Computed values

crystal	symmetry	method	result
Ba₃Si₂As₄	C2/c	PBEsol	unit cell volume 1066 Å³; number of atoms in the cell 36
Y₆As₅S	C2/m	PET-MAD-S 1.6 (machine-learned potential)	unit cell volume (Z = 2) 579.1 Å³
TiSn₂O₆	P3̄1c	rigid-ion Morse (force field)	unit cell volume 205.0 Å³; number of formula units Z 2; volume per atom 11.39 Å³
Pt₃Cu	I4/mmm	EAM (force field)	conventional cell volume 111.4 Å³; number of formula units Z 2
VIrGe	F4̄3m	r2SCAN	cell volume (12 atoms) 194.8 Å³; volume per atom 16.24 Å³
Al₂SiO₅	C2/c	r2SCAN	unit-cell volume (Z = 4) 262.4 Å³
CaCu3Si	I4mm	PET-OMat-S (machine-learned potential)	volume of the unit cell (Z = 2) 165.5 Å³; volume per atom 16.55 Å³
La₂SnSe	R3̄m	r²SCAN+rVV10	conventional cell volume (hexagonal axes, 12 atoms) 383.9 Å³
ScSI	Pmmn	vdW-DF3-opt2	unit cell volume (Z = 2) 173.0 Å³; volume per atom 28.84 Å³
AlBAs2	R3m	SevenNet-l3i5 (machine-learned potential)	volume of the conventional unit cell (hexagonal axes, 12 atoms) 226.8 Å³
Ge₃S₂Se	P3̄m1	optB88-vdW	unit cell volume (6 atoms) 127.9 Å³
RuPt	P6̄m2	r2SCAN	unit cell volume 28.85 Å³; number of formula units Z 1; volume per atom 14.42 Å³
Ni4AuSn3	P4/mmm	PBEsol	unit-cell volume (8 atoms) 118.5 Å³; volume per atom 14.81 Å³
ScInCaSe₃	Cmcm	MACE-MPA-0 (machine-learned potential)	unit-cell volume (Z = 4) 668.3 Å³
LiCu₂Sn	P6₃/mmc	r2SCAN	unit cell volume 119.8 Å³; number of formula units Z 2
TiNbGa6	P4/mmm	PBEsol	conventional cell volume (8 atoms) 122.6 Å³; volume per atom 15.32 Å³